Zn4P6N12S (I-43m), neutral N vacancy, N-rich by r2SCAN => formation energy 4.03 eV
Ti2PtAl3 (P63/mmc, #194), neutral point defect Al_Pt, 36-atom cell, from the pure elements by BEEF-vdW (remark: doubtful: it includes the strain energy of another functional's geometry) => formation energy 1.78 eV
Y3ScIr4 (P4/mmm, #123), neutral point defect O_i, 32-atom cell, from the pure elements by MACE-MPA-0 (machine-learned potential) => formation energy -2.78 eV
lutetium pyrosilicate (P21/c, #14), neutral point defect He_i, 44-atom cell, from the pure elements by mBEEF (remark: doubtful: it includes the strain energy of another functional's geometry) => formation energy 0.83 eV
CsCuAs (C2/m, #12), neutral point defect Cu_As, 36-atom cell, from the pure elements by PET-MAD-S 1.6 (machine-learned potential) => formation energy 1.94 eV
Mo3VS6Se2 (Pm), neutral Se vacancy (next to 1 Mo and 2 V), 24-atom cell, from the pure elements by LDA (remark: doubtful: it includes the strain energy of another functional's geometry) => formation energy 2.34 eV
Ba3Si2B6O16 (P-1, #2), neutral point defect V_O, site 2i at 0.28 0.18 0.37, O-rich by r2SCAN => formation energy 5.98 eV
Cd2BiAsO6 (Cmc21, #36), neutral point defect Bi_Cd, 40-atom cell, from the pure elements by PBEsol => formation energy 1.05 eV